First-principles data

| Compound | Symmetry | Theory | Distance to the convex hull [meV/atom] | Atomization energy per atom [eV atom⁻¹] | Total DOS at the Fermi energy [per eV per atom] | Sommerfeld constant without mass enhancement [mJ/(mol K²)] | Density [g/cm^3] | DFT+SOC formation energy [eV atom⁻¹] |
|---|---|---|---|---|---|---|---|---|
| YbNiGe | Pnma | r²SCAN | 0.0 | 4.22 | 1.08 | 7.65 | 9.81 | -0.726 |